Within r²SCAN+D4, LiNiPO$_4$ [Pnma, No. 62] is found to have an E$_{form}$ of -2.21 eV atom⁻¹.